DFT results

Crystal	Case	Method	V_zz(Cu) [10²¹ V/m²]	Asymmetry parameter of the electric field gradient at the copper site	⁶³Cu quadrupole coupling constant [MHz]	Quadrupole resonance frequency ν_NQR of ⁶³Cu [MHz]
3R delafossite YCuO₂	element: Cu	DFT-r2SCAN	-9.02	0.00	48.00	24.00